When KGd₂CuS₄ (potassium gadolinium copper sulfide) in Cmcm is calculated with DFT (r2SCAN), the me*[100] is 0.38 m0, the b-axis electron effective mass is 1.1 m0 and the electron m* (∥ c) is 3.5 m0.

We ran r2SCAN+rVV10 on NaTlCa₂Br₆ (sodium thallium calcium bromide) in R3 and found that its effective mass of conduction electrons within the a–b plane is 0.94 m0 and its electron m* (∥ c) is 0.76 m0.

When K₂Cu₂S₃O₁₂ in P2₁2₁2₁ is calculated with DFT (r2SCAN), the me*[100] is 12 m0.

We ran r2SCAN+U on PbFe₃C₄O₁₂ in C2 and found that its me* (8° from [001]) is 3.8 m0, its b-axis electron effective mass is 4.1 m0 and its electron effective mass at 8° from the normal to the bc plane is 9.3 m0.

When Zn₂O₃H₃Cl in Pnma is calculated with DFT (r2SCAN), the electron m* (∥ c) is 0.36 m0, the me*[100] is 0.37 m0 and the b-axis electron effective mass is 0.38 m0.

When RbYSnCl₆ (rubidium yttrium tin chloride) in P312 is calculated with r2SCAN+rVV10, the effective mass of conduction electrons within the a–b plane is 2.7 m0 and the electron m* (∥ c) is 3.1 m0.

We ran r2SCAN+rVV10 on RhGeS₃ in C2/m and found that its electron effective mass at 3° from the normal to the bc plane is 0.21 m0, its me* (3° from [001]) is 2.0 m0 and its b-axis electron effective mass is 2.3 m0.

We ran r2SCAN+U on LaCr₂CmO₆ in Pmc2₁ and found that its me*[100] is 0.86 m0, its b-axis electron effective mass is 1.4 m0 and its electron m* (∥ c) is 1.4 m0.

When Cs₃Cd₂SnCl₉ (cesium cadmium tin chloride) in P3̄m1 is calculated with r2SCAN+rVV10, the effective mass of conduction electrons within the a–b plane is 0.34 m0 and the electron m* (∥ c) is 0.27 m0.

When Na₃Y₂UTe₆ (sodium yttrium uranium telluride) in C2/m is calculated with r2SCAN+rVV10, the b-axis electron effective mass is 0.43 m0, the electron mass 7° off the a-axis is 0.45 m0 and the electron m* at 7° relative to the a–b plane normal is 0.63 m0.

When RbLiP2O6 in Fdd2 is calculated with DFT (r2SCAN), the electron m* (∥ c) is 0.53 m0, the me*[100] is 0.54 m0 and the b-axis electron effective mass is 0.54 m0.

We ran DFT (r2SCAN) on YKAs₂O₇ in C2 and found that its electron mass 19° off the a-axis is 0.47 m0, its electron m* at 19° relative to the a–b plane normal is 0.57 m0 and its b-axis electron effective mass is 0.64 m0.

When C₇H₈O₂S₂ in P2₁/c is calculated with r2SCAN+rVV10, the b-axis electron effective mass is 1.7 m0 and the me*[100] is 6.4 m0.

When double perovskite IrNiLa₂O₆ is calculated with r2SCAN+U, the electron m* at 14° relative to the a–b plane normal is 1.5 m0, the electron mass 14° off the a-axis is 4.0 m0 and the b-axis electron effective mass is 6.6 m0.

We ran r2SCAN+U on CaV₅O₇ (calcium vanadium oxide) in P2₁/c and found that its effective mass of electrons in the [101] direction is 4.5 m0 and its b-axis electron effective mass is 17 m0.

We ran DFT (r2SCAN) on CuLaCaSeS₂ in Cmcm and found that its me*[100] is 0.48 m0, its electron m* (∥ c) is 1.2 m0 and its b-axis electron effective mass is 2.0 m0.